Mn₃Pd₄Pt (Cmmm) / DFT (r2SCAN) / number of 3d electrons per manganese atom in filled states: 5.4 / normalized first moment of the occupied Mn 3d projected density of states about E_F: -3.10 eV / number of 4d electrons per palladium atom in filled states: 9.4 / normalized first moment of the occupied Pd 4d projected density of states about E_F: -2.89 eV / number of 5d electrons per platinum atom in filled states: 9.2 / normalized first moment of the occupied Pt 5d projected density of states about E_F: -2.87 eV